Simulation summary

Calculations on CuZrS<sub>3</sub> (P2<sub>1</sub>/m) with DFT-r2SCAN yield a closest Cu–S contact distance of 2.29 Å and a closest Zr–S contact distance of 2.62 Å.

Calculations on Cs2BeO2 (P21/c) with r2SCAN+rVV10 with independent particles and HSE06's gap yield a reciprocal dispersive power of 36.6, a polarization-dependent absorption edge shift of 0.42 eV, an independent-particle electronic dielectric constant of 3.10, a theoretical maximum solar cell efficiency for a film 500 nm thick of 0.0 % and an absorption coefficient at 589 nm of 0.00 per μm.

With AM05, we obtain for Sr<sub>4</sub>RuN<sub>4</sub> (C2/c) a density of states N(E) averaged over approximately E<sub>F</sub> ± 0.4 eV of 0.469 states/eV per atom.

With DFT-r2SCAN, we obtain for YCo2Ge2 (I4/mmm) a G-modulus of 73.8 GPa, a Young's modulus of 184 GPa, a Poisson ratio of 0.25, a density ρ of 7.40 g/cm³, a modulus of hydrostatic compression of 123 GPa and a universal anisotropy index A^U of 0.12.